crystal & space group & method & result \\
\hline
CsPdCl3 & Ibam, #72 & r2SCAN meta-GGA & cell volume 1272 Å³; number of atoms in the cell 40 \\
RbMg6(BF4)F12 & C2/m, #12 & DFT (PBEsol) & cell volume (Z = 4) 1304 Å³ \\
SnPtS2Se2 & Pm & PBE+D3(BJ) & cell volume 257.2 Å³; number of formula units Z 2; volume per atom 21.43 Å³ \\
MgZn3O4 & Pmm2, #25 & MACE-MPA-0+D3(BJ) (machine-learned potential) & cell volume (8 atoms) 96.64 Å³; volume per atom 12.08 Å³ \\